Calculated properties

Within r2SCAN, YSc2Au2 in P4/mbm is found to have an electronic density of states at the Fermi level N(E_F) of 1.23 per eV per atom.